DFT results

When the cesium sodium tantalum sulfide CsNa$_{2}$TaS$_{4}$ in I$\bar{4}$2m, No. 121 is calculated with MACE-MPA-0 (machine-learned potential), the formation energy is -1.21 eV atom⁻¹.